At the r²SCAN level, Zr₂PdAu₃Al₂ (P3m1) shows a number of 4d electrons per zirconium atom in filled states of 3.0, a normalized first moment of the occupied Zr 4d projected density of states about EF of -2.68 eV, a number of 4d electrons per palladium atom in filled states of 9.2, a normalized first moment of the occupied Pd 4d projected density of states about EF of -3.91 eV, a number of 5d electrons per gold atom in filled states of 9.5 and a normalized first moment of the occupied Au 5d projected density of states about EF of -5.78 eV. According to r²SCAN, ordered Zr₀.₅Ti₀.₅As₀.₅P₀.₅ (P6̄m2) has a number of 4p electrons per arsenic atom in filled states of 3.8, a normalized first moment of the occupied As 4p projected density of states about EF of -3.27 eV, a number of 3p electrons per phosphorus atom in filled states of 3.8 and a normalized first moment of the occupied P 3p projected density of states about EF of -4.12 eV. At the r²SCAN level, Y2IrGe6 (Cmce) shows a number of 4d electrons per yttrium atom in filled states of 2.1, a normalized first moment of the occupied Y 4d projected density of states about EF of -2.90 eV, a number of 5d electrons per iridium atom in filled states of 8.1, a normalized first moment of the occupied Ir 5d projected density of states about EF of -3.23 eV, a number of 4s electrons per germanium atom in filled states of 1.4 and a normalized first moment of the occupied Ge 4s projected density of states about EF of -8.87 eV. At the r²SCAN level, Mn₂NiPtN (P4/mmm) shows a number of 2p electrons per nitrogen atom in filled states of 4.4 and a normalized first moment of the occupied N 2p projected density of states about EF of -6.09 eV.